Formula & Space group & Functional & Result \\
\hline
hexagonal Sc₃Ir₃Ge₂B & #189 & r2SCAN meta-GGA & quadrupole coupling size (Ge) 11.7 MHz; highest NQR line (Ge) 1.95 MHz; field gradient's asymmetry (B) 0.00 \\
tetragonal Cu₂FeAl & #123 & r2SCAN meta-GGA & formation energy -0.11 eV per atom \\